Computed values

Mg2RhAu3 (space group Pm) was studied in r²SCAN, where its interband contribution to ε_2 at 0.5 eV equals 85, its interband contribution to ε_2 at 0.75 eV equals 38, its interband contribution to ε_2 at 1 eV equals 22, its interband contribution to ε_2 at 1.25 eV equals 21, its interband contribution to ε_2 at 1.5 eV equals 21 and its interband contribution to ε_2 at 2 eV equals 19. Cs2LiCeCl6 (space group Fm-3m) was studied in r²SCAN+U shifted to the HSE06 gap, where its static index of refraction (electronic only) equals 1.62, its ε_inf equals 2.62, its n(589 nm) equals 1.63, its V_d equals 62, its direct-transition absorption onset at α = 1 × 10⁴ cm⁻¹ equals 6.16 eV and its calculated absorption onset energy minus bandgap equals 1.33 eV. Within r²SCAN, BaIrZn2Ga (space group P4/mmm) is found to have an interband contribution to ε_2 at 3 eV of 17 and an interband contribution to ε_2 at 5 eV of 8.3. Within r²SCAN+rVV10, Hg2GeSiP4 (space group I-4) is found to have a formation energy per atom of -0.06 eV per atom. TaMo3 (space group P21/m) was studied in r²SCAN, where its resistivity–mean free path product along the worst axis equals 11.2 ×10⁻¹⁶ Ω m². Sr3Ni7B2 (space group R-3m) was studied in r²SCAN, where its main component V_zz of the EFG tensor at B equals -0.25 ×10²¹ V/m², its η of the EFG at B equals 0.00, its unsigned quadrupole coupling constant (QCC) of B equals 0.247 MHz and its highest B NQR frequency equals 0.124 MHz. Within HSE12, LiZrCoPb (space group P4/nmm) (remark: doubtful: it includes the strain energy of another functional's geometry) is found to have an energy relative to the F-43m ordering of 182.9 meV per atom. Within r²SCAN shifted to the HSE06 gap, MgScGaS4 (space group Imma) is found to have a calculated absorption onset energy minus bandgap of 0.20 eV, a direct-transition absorption onset at α = 10 × 10⁴ cm⁻¹ of 3.44 eV, an α at 589 nm (direct transitions only) of 0.95 per μm and a theoretical maximum power conversion efficiency of a 0.5 μm thick solar cell from direct absorption of 21.0 %. Cs vacancy in CsNaTe (space group P4/nmm) was studied in r²SCAN+rVV10 with HSE06 band edges (remark: further charges may be stable), where its emission linewidth at 300 K for electron capture by the 0 charge state equals 0.36 eV. a Re(10-10) contact on AlSb(110) was studied in r²SCAN+rVV10 with HSE06 band edges (remark: this method failed a lab check: a barrier's change between two metals on one substrate), where its n-type SBH equals 0.81 eV and its p-type SBH equals 0.74 eV. Within r²SCAN, a Mn-for-Si substitution (Mn_Si) in NiSi (space group Pmmn) (sublattice concentration 1/16) is found to have a density of states within about 0.4 eV of the Fermi energy of 0.234 states/eV per atom, a near-E_F spin polarization of -5.24 %, a total spin moment m_s of the cell of 4.493 μB and a highest spin moment of any atom of 3.767 μB. Within r²SCAN, Ni2PtMn (space group P4/mmm) (at the lattice parameters of Ni2PtPd) is found to have a wavenumber of the lowest-lying optical phonon at the Brillouin zone centre (negative if imaginary) of 136.8 cm-1.